{"compound": "K3LuAs2", "space_group": "Ibam", "method": "DFT-HSE06", "theoretical band gap [eV]": 1.51}
{"compound": "BaAu2O4", "space_group": "I41/a", "system": "Cl on O's site", "method": "r2SCAN with HSE06 band edges", "remark": "further charges may be stable", "zero phonon line (hole capture at charge 0) [eV]": 2.15, "relaxation energy (hole capture at charge 0) [eV]": 0.38, "mean phonon energy (hole capture at charge 0) [meV]": 52, "lower bound on the Huang Rhys factor (hole capture at charge 0)": 7.4, "classical barrier to nonradiative capture (hole capture at charge 0) [eV]": 2.04, "emission peak if radiative (hole capture at charge 0) [eV]": 1.77}
{"compound": "Ba3ScBi3", "space_group": "Cmce", "method": "r2SCAN shifted to the HSE06 gap + spin-orbit coupling", "theoretical onset above band gap [eV]": 0.17, "onset of direct absorption at 10 per μm [eV]": 1.59, "direct absorption at 589 nm [per μm]": 23, "efficiency of an ideal solar cell 0.5 μm thick by direct absorption [%]": 26.7}
{"compound": "SrCuAuP", "space_group": "P4/nmm", "method": "DFT-r2SCAN", "field gradient Vzz (Sr) [×10²¹ V/m²]": -1.47, "field gradient's asymmetry (Sr)": 0.00, "quadrupole coupling size (Sr) [MHz]": 10.8, "highest NQR line (Sr) [MHz]": 1.80, "field gradient Vzz (Cu) [×10²¹ V/m²]": 1.51, "field gradient's asymmetry (Cu)": 0.00}
{"compound": "CaMnO3", "space_group": "Cmcm", "method": "r2SCAN+U", "site moments (Mn) [μB]": 2.64, "experimental value": "CaMnO3 (perovskite, Pnma): ordered moment 2.6 μB (for Mn, neutron diffraction)"}
{"compound": "MgCdZn2Te4", "space_group": "P-4m2", "method": "rev-vdW-DF2", "theoretical smallest direct gap [eV]": 1.079}
{"compound": "ZnAl2GeN4", "space_group": "I-42m", "method": "DFT-r2SCAN", "volume [Å³/atom]": 10.8}
{"compound": "RuRh3Al4", "space_group": "Pmmm", "method": "OFR2", "formation energy [eV/atom]": -1.01}